Cu5ZnO8 (F-43m)
functional: DFT-r2SCAN
zinc electric field gradient (Vzz): 1.24 ×10²¹ V/m²
EFG asymmetry parameter η at the Zn site: 0.00
magnitude of CQ(Zn): 3.67 MHz
highest Zn NQR frequency: 1.10 MHz

Sc4Ru2Cu (R-3m)
functional: DFT-r2SCAN
ruthenium electric field gradient (Vzz): 1.28 ×10²¹ V/m²
EFG asymmetry parameter η at the Ru site: 0.00
magnitude of CQ(Ru): 14.2 MHz
highest Ru NQR frequency: 4.26 MHz
copper electric field gradient (Vzz): 0.72 ×10²¹ V/m²
EFG asymmetry parameter η at the Cu site: 0.00

BaSr2Ag (Pnma)
functional: DFT-r2SCAN
barium electric field gradient (Vzz): 4.39 ×10²¹ V/m²
EFG asymmetry parameter η at the Ba site: 0.92
magnitude of CQ(Ba): 25.0 MHz
highest Ba NQR frequency: 14.2 MHz
strontium electric field gradient (Vzz): 2.40 ×10²¹ V/m²
EFG asymmetry parameter η at the Sr site: 0.80

Sc2BrCl3 (C2/m)
functional: r²SCAN+rVV10
bromine electric field gradient (Vzz): 4.41 ×10²¹ V/m²
EFG asymmetry parameter η at the Br site: 0.34
magnitude of CQ(Br): 32.9 MHz
highest Br NQR frequency: 16.8 MHz

Ta6Ru5Rh (C2/m)
functional: DFT-r2SCAN
rhodium electric field gradient (Vzz): 8.07 ×10²¹ V/m²
EFG asymmetry parameter η at the Rh site: 0.19

BaTiP2S8 (P-3)
functional: DFT-r2SCAN
barium electric field gradient (Vzz): 2.80 ×10²¹ V/m²
EFG asymmetry parameter η at the Ba site: 0.00
magnitude of CQ(Ba): 16.0 MHz
highest Ba NQR frequency: 8.00 MHz
titanium electric field gradient (Vzz): 0.26 ×10²¹ V/m²
EFG asymmetry parameter η at the Ti site: 0.00

CaZnOS (Pnma)
functional: DFT-r2SCAN
calcium electric field gradient (Vzz): -3.47 ×10²¹ V/m²
EFG asymmetry parameter η at the Ca site: 0.70
magnitude of CQ(Ca): 3.43 MHz
highest Ca NQR frequency: 0.696 MHz
zinc electric field gradient (Vzz): -5.82 ×10²¹ V/m²
EFG asymmetry parameter η at the Zn site: 0.49

Sc5As2Se2 (Cmce)
functional: DFT-r2SCAN
arsenic electric field gradient (Vzz): -1.63 ×10²¹ V/m²
EFG asymmetry parameter η at the As site: 0.00
magnitude of CQ(As): 12.2 MHz
highest As NQR frequency: 6.12 MHz
selenium electric field gradient (Vzz): 2.00 ×10²¹ V/m²
EFG asymmetry parameter η at the Se site: 0.48

Cu2GeTe3 (Fdd2)
functional: r²SCAN+rVV10
germanium electric field gradient (Vzz): -5.28 ×10²¹ V/m²
EFG asymmetry parameter η at the Ge site: 0.80
magnitude of CQ(Ge): 25.0 MHz
highest Ge NQR frequency: 3.95 MHz

Zr3GaP (Cmcm)
functional: DFT-r2SCAN
gallium electric field gradient (Vzz): -1.43 ×10²¹ V/m²
EFG asymmetry parameter η at the Ga site: 0.17
magnitude of CQ(Ga): 5.92 MHz
highest Ga NQR frequency: 2.98 MHz
phosphorus electric field gradient (Vzz): -1.51 ×10²¹ V/m²
EFG asymmetry parameter η at the P site: 0.93

Cu3Al (P4/mmm)
functional: DFT-r2SCAN
aluminum electric field gradient (Vzz): -0.69 ×10²¹ V/m²
EFG asymmetry parameter η at the Al site: 0.00
magnitude of CQ(Al): 2.46 MHz
highest Al NQR frequency: 0.738 MHz

C10H10K2O8S2 (P21/c)
functional: r²SCAN+rVV10
potassium electric field gradient (Vzz): -1.42 ×10²¹ V/m²
EFG asymmetry parameter η at the K site: 0.87
magnitude of CQ(K): 2.06 MHz
highest K NQR frequency: 1.15 MHz
sulfur electric field gradient (Vzz): -1.30 ×10²¹ V/m²
EFG asymmetry parameter η at the S site: 0.30

Sr3Cu9Ga2 (Immm)
functional: DFT-r2SCAN
gallium electric field gradient (Vzz): 10.2 ×10²¹ V/m²
EFG asymmetry parameter η at the Ga site: 0.12
magnitude of CQ(Ga): 42.4 MHz
highest Ga NQR frequency: 21.2 MHz

Fe5Rh4Pd (P4/mmm)
functional: DFT-r2SCAN
palladium electric field gradient (Vzz): 1.50 ×10²¹ V/m²
EFG asymmetry parameter η at the Pd site: 0.00
magnitude of CQ(Pd): 24.0 MHz
highest Pd NQR frequency: 7.19 MHz

C16H12BrClO2S (P-1)
functional: r²SCAN+rVV10
sulfur electric field gradient (Vzz): -19.6 ×10²¹ V/m²
EFG asymmetry parameter η at the S site: 0.17
magnitude of CQ(S): 32.9 MHz
highest S NQR frequency: 16.5 MHz
bromine electric field gradient (Vzz): 74.4 ×10²¹ V/m²
EFG asymmetry parameter η at the Br site: 0.08

La4C2Cl5 (Immm)
functional: r²SCAN+rVV10
carbon electric field gradient (Vzz): -2.01 ×10²¹ V/m²
EFG asymmetry parameter η at the C site: 0.24

LiMgCrF6 (P-31c)
functional: r²SCAN+U
fluorine electric field gradient (Vzz): 8.74 ×10²¹ V/m²
EFG asymmetry parameter η at the F site: 0.58

β-ZrSi
functional: DFT-r2SCAN
zirconium electric field gradient (Vzz): -1.72 ×10²¹ V/m²
EFG asymmetry parameter η at the Zr site: 0.13
magnitude of CQ(Zr): 7.32 MHz
highest Zr NQR frequency: 2.19 MHz
silicon electric field gradient (Vzz): -1.74 ×10²¹ V/m²
EFG asymmetry parameter η at the Si site: 0.40

Tl2PaTaO8 (Cmmm)
functional: DFT-r2SCAN
thallium electric field gradient (Vzz): 17.0 ×10²¹ V/m²
EFG asymmetry parameter η at the Tl site: 0.71
protactinium electric field gradient (Vzz): 66.5 ×10²¹ V/m²
EFG asymmetry parameter η at the Pa site: 0.53
tantalum electric field gradient (Vzz): 14.2 ×10²¹ V/m²
EFG asymmetry parameter η at the Ta site: 0.33

LaAgAs (P63/mmc)
functional: DFT-r2SCAN
lanthanum electric field gradient (Vzz): -0.40 ×10²¹ V/m²
EFG asymmetry parameter η at the La site: 0.00
magnitude of CQ(La): 2.01 MHz
highest La NQR frequency: 0.432 MHz
silver electric field gradient (Vzz): 8.34 ×10²¹ V/m²
EFG asymmetry parameter η at the Ag site: 0.00

CoRuRh2Ir4 (P2/m)
functional: DFT-r2SCAN
cobalt electric field gradient (Vzz): -0.76 ×10²¹ V/m²
magnitude of CQ(Co): 7.68 MHz
highest Co NQR frequency: 1.65 MHz
EFG asymmetry parameter η at the Ru site: 0.66

Ca4PtAu (P4/mmm)
functional: DFT-r2SCAN
calcium electric field gradient (Vzz): -0.26 ×10²¹ V/m²
EFG asymmetry parameter η at the Ca site: 0.96
magnitude of CQ(Ca): 0.253 MHz
highest Ca NQR frequency: 0.049 MHz

CsTlAgI3 (P21/m)
functional: r²SCAN+rVV10
silver electric field gradient (Vzz): -1.45 ×10²¹ V/m²
EFG asymmetry parameter η at the Ag site: 0.64

Zr3CoSi3 (C2/m)
functional: DFT-r2SCAN
cobalt electric field gradient (Vzz): 4.98 ×10²¹ V/m²
EFG asymmetry parameter η at the Co site: 0.32
magnitude of CQ(Co): 50.6 MHz
highest Co NQR frequency: 10.7 MHz